First-principles data

Task: estimate the HSE06 + spin-orbit coupling result for orthorhombic PtYGe₂ (Immm).
Answer: thermoelectric power of the undoped crystal at 300 K with density-of-states scattering 0 uV/K, thermoelectric power of the undoped crystal at 600 K with density-of-states scattering 9 uV/K and thermoelectric power of the undoped crystal at 900 K with density-of-states scattering 17 uV/K

Task: estimate the LDA result for a two-dimensional (2D) nanosheet of monoclinic SnGeSe₄ (P2/m) (layer count 2).
Answer: VBM depth below vacuum 5.77 eV

Task: estimate the r2SCAN result for rhombohedral GaSiAsSe (R3m).
Answer: formation energy -0.39 eV atom⁻¹

Task: estimate the r2SCAN+rVV10 result for monoclinic YAgKCl₅ (C2/c).
Answer: mean Bader effective charge Q_B of K 0.88 e, mean Bader effective charge Q_B of Ag 0.60 e, mean Bader effective charge Q_B of Y 2.19 e and mean Bader effective charge Q_B of Cl -0.73 e

Task: estimate the r2SCAN+rVV10 result for monoclinic C₁₄H₁₂BrNO₄ (C2).
Answer: effective mass of electrons at an angle of 3° to [101̄] 7.9 m0, effective mass of electrons at an angle of 10° to [101] 16 m0 and conduction-band effective mass along b 23 m0

Q: What does r2SCAN give for Ba6RhPt2Ag (R3)?
A: The Ag 4d orbital occupancy per atom is 9.9 and the band center ε_4d − E_F of occupied Ag states is -4.94 eV.

Q: What does r2SCAN+rVV10 give for monoclinic Dy₂NdCs₃Te₆ (C2/m)?
A: The formation energy is -1.67 eV atom⁻¹.

Q: What does r2SCAN + spin-orbit coupling give for trigonal Nb₃TeCl₇ (P3̄m1)?
A: The hole-band spin splitting is 0.00 meV, the VB spin-splitting coefficient α is 0.00 eV Å, the conduction-band spin splitting Δ_c is 0.00 meV and the CB spin-splitting coefficient α is 0.00 eV Å.